DFT results

| Compound | Symmetry | System | Method | Result | measured |
|---|---|---|---|---|---|
| trimagnesium diantimonide | P-3m1 | - | r²SCAN+D3 | energy of formation -0.49 eV/atom | formation enthalpy = -313 kJ/mol (trigonal, 298 K) |
| In3ZnPd2La3 | P-62m | - | r2SCAN meta-GGA | permittivity at 633 nm (ε1) -4.2; permittivity at 633 nm (ε2) 21 | - |
| AuCu3La2As4 | P-4m2 | neutral V_As (site 1 of 3), 40-atom cell | vdW-DF2 | density of states within about 0.4 eV of the Fermi level 0.234 states/eV per atom | - |
| FeScIn2O6 | R3 | - | r²SCAN+U | Neel temperature 4.9 K; mean field temperature 6.4 K; Curie Weiss temperature -9.5 K; magnon bandwidth 0.76 meV; fastest magnon speed 0.51 km/s | - |
| VNa6Br6Cl2 | Fm-3m | - | r²SCAN+U+rVV10 | energy of formation -1.75 eV/atom | - |
| Ga3AuCu4Y2 | P-4m2 | - | r2SCAN meta-GGA | field gradient Vzz (Y) 2.61 ×10²¹ V/m²; field gradient's asymmetry (Y) 0.30 | - |
| InMgLa2 | P4/mmm | - | r2SCAN meta-GGA | volume 31.2 Å³/atom | - |
| Mg5Pd4Cu | P4/mmm | - | r2SCAN meta-GGA | interband ε2 (3 eV) 6.4; interband ε2 (5 eV) 3.8 | - |